GaInAg₂Te₄ in I4̄ / r²SCAN + spin-orbit coupling (remark: The undoped crystal's own electrons and holes change the coefficient by 10 μV/K or more up to 10¹⁸ per cm³ at 600 K and up to 10¹⁹ at 900 K, and the second set's often at heavier doping and lower temperature too. Those values hang on the gap, and on giving electrons and holes the same relaxation time. r2SCAN usually makes a gap too narrow. HSE06 gives these bands a gap of 0.93 eV) / intrinsic carrier density at 300 K 7.3e+13 cm^-3 / intrinsic carrier density at 600 K 4.4e+16 cm^-3 / intrinsic carrier density at 900 K 5.4e+17 cm^-3
Ba3SiO in Imma / HSE06 + spin-orbit coupling / intrinsic carrier density at 300 K 6.5e+15 cm^-3 / intrinsic carrier density at 600 K 7.5e+17 cm^-3 / intrinsic carrier density at 900 K 5.9e+18 cm^-3
YAgMgTe3 in P21/m / HSE06 + spin-orbit coupling / intrinsic carrier density at 600 K 6.3e+15 cm^-3 / intrinsic carrier density at 900 K 2.4e+17 cm^-3
ScHCl in R-3m / r²SCAN + spin-orbit coupling (remark: The undoped crystal's own electrons and holes change the coefficient by 10 μV/K or more up to 10²⁰ per cm³ at 300 K, up to 10²¹ at 600 K and up to 10²¹ at 900 K, and the second set's often at heavier doping and lower temperature too. Those values, of which some even have their sign reversed, hang on the overlap, and on giving electrons and holes the same relaxation time. r2SCAN can close a real gap. HSE06 gives these bands no gap) / intrinsic carrier density at 300 K 6.9e+20 cm^-3 / intrinsic carrier density at 600 K 7.4e+20 cm^-3 / intrinsic carrier density at 900 K 8.3e+20 cm^-3
tantalum monophosphide (TaP) in I4₁md / r²SCAN + spin-orbit coupling (remark: The undoped crystal's own electrons and holes change the coefficient by 10 μV/K or more up to 10²⁰ per cm³ at 300 K, up to 10²⁰ at 600 K and up to 10²¹ at 900 K, and the second set's often at heavier doping and lower temperature too. Those values, of which some even have their sign reversed, hang on the overlap, and on giving electrons and holes the same relaxation time. r2SCAN can close a real gap. HSE06 gives these bands no gap) / intrinsic carrier density at 300 K 4.2e+19 cm^-3 / intrinsic carrier density at 600 K 1e+20 cm^-3 / intrinsic carrier density at 900 K 2.1e+20 cm^-3
PtAs2 in Pa-3 / r²SCAN + spin-orbit coupling (remark: The undoped crystal's own electrons and holes change the coefficient by 10 μV/K or more up to 10¹⁹ per cm³ at 600 K and up to 10¹⁹ at 900 K, and the second set's often at heavier doping and lower temperature too. Those values hang on the gap, and on giving electrons and holes the same relaxation time. r2SCAN usually makes a gap too narrow. HSE06 gives these bands a gap of 0.64 eV) / intrinsic carrier density at 300 K 8.7e+15 cm^-3 / intrinsic carrier density at 600 K 1.1e+18 cm^-3 / intrinsic carrier density at 900 K 8.2e+18 cm^-3
SbSiTe₃ in R3̄ / r²SCAN + spin-orbit coupling (remark: The undoped crystal's own electrons and holes change the coefficient by 10 μV/K or more up to 10¹⁸ per cm³ at 600 K and up to 10¹⁹ at 900 K, and the second set's often at heavier doping and lower temperature too. Those values hang on the gap, and on giving electrons and holes the same relaxation time. r2SCAN usually makes a gap too narrow. HSE06 gives these bands a gap of 0.66 eV) / intrinsic carrier density at 300 K 2.5e+14 cm^-3 / intrinsic carrier density at 600 K 1.4e+17 cm^-3 / intrinsic carrier density at 900 K 2e+18 cm^-3
In₂Ag₂SiSe₆ in Cc / HSE06 + spin-orbit coupling / intrinsic carrier density at 900 K 6.7e+15 cm^-3
Sn₂ZnMgAs₄ in I4̄ / HSE06 + spin-orbit coupling / intrinsic carrier density at 600 K 1e+15 cm^-3 / intrinsic carrier density at 900 K 4.6e+16 cm^-3